Computed values

Compound	Space group	Theory	Unit cell volume (63 atoms) [Å³]	Volume per atom [Å³]
VSbO4Se	No. 1	r2SCAN+U+rVV10	894.6	14.20